DFT results

V6Mo5Fe(001) slab (Immm)
functional: r2SCAN
surface energy: 2.78 J/m2